formula & theory & volume of the unit cell (8 atoms) [Å³] \\
\hline
zinc-blende silicon carbide & vdW-DF3-opt2 & 83.36 \\